Calculated properties

Within CHGNet 0.3.0+D3(BJ) (machine-learned potential), chalcopyrite AgAlSe2 (space group I-42d) (remark: doubtful: it relaxed to a cell whose proportions differ from the given one's by over 8%) is found to have a conventional cell volume (Z = 4) of 380.1 Å³. Within DFT-PBEsol, TiCu8 (space group I4/mmm) is found to have a cell volume V of 213.9 Å³ and a number of atoms in the cell of 18. Within PET-OMat-S (machine-learned potential), Au3 Cd1 (space group Pm-3m, no. 221) is found to have a unit cell volume (4 atoms) of 74.11 Å³. Within MACE-MPA-0 (machine-learned potential), N2 Nb3 O3 (space group Cmc21, no. 36) (remark: doubtful: it relaxed to a cell whose proportions differ from the given one's by over 8%) is found to have a volume of the unit cell (32 atoms) of 415.1 Å³. Within CHGNet 0.3.0 (machine-learned potential), Co2 O3 Sr1 (space group Cmmm, no. 65) (remark: doubtful: it relaxed to a cell whose proportions differ from the given one's by over 8%) is found to have a cell volume V of 165.7 Å³ and a number of formula units Z of 2. Within DFT (LDA), Co3 Ru1 Si8 (space group Pmmm, no. 47) is found to have a volume of the conventional unit cell (Z = 1) of 154.8 Å³. Within r2SCAN+D4, As1 O1 S1 Sb1 Se1 (space group P21, no. 4) is found to have a volume of the unit cell of 488.0 Å³ and a number of atoms in the cell of 20. Within DFT (LDA), Hg4 S1 Se3 (space group Cm, no. 8) is found to have a unit cell volume of 436.3 Å³, a number of atoms in the cell of 16 and a volume per atom of 27.27 Å³. Within DFT (r2SCAN), Al2 Li4 Si1 (space group R-3m, no. 166) is found to have a unit-cell volume (hexagonal axes) of 321.5 Å³ and a number of formula units Z of 3. Cu2 In1 Sb1 (space group R-3m, no. 166) was studied in hybrid DFT (HSE06) (remark: doubtful: it relaxed to a cell whose proportions differ from the given one's by over 8%), where its unit cell volume (hexagonal axes, 12 atoms) equals 235.1 Å³ and its volume per atom equals 19.59 Å³. Within r2SCAN+rVV10, Ga1 In1 N2 (space group Pmc21, no. 26) is found to have a unit cell volume of 105.9 Å³ and a number of formula units Z of 2. Bi2Sb2S3 (space group R-3m) was studied in PET-OMAD-S+D3(BJ) (machine-learned potential), where its cell volume (hexagonal axes) equals 527.8 Å³ and its number of atoms in the cell equals 21. Within DFT (r2SCAN), Al3 Zn4 (space group P63/m, no. 176) is found to have a conventional cell volume of 213.6 Å³, a number of atoms in the cell of 14 and a volume per atom of 15.26 Å³. Within DFT-PBEsol, Ag5Cu4 (space group Fmmm) is found to have a unit cell volume of 515.0 Å³ and a number of atoms in the cell of 36. Within r2SCAN+U, Ga4 O9 V2 (space group C2/m, no. 12) is found to have a unit-cell volume (60 atoms) of 645.0 Å³. Within r2SCAN+U, FeScW2O8 (space group P-1) is found to have a cell volume of 274.6 Å³ and a number of formula units Z of 2.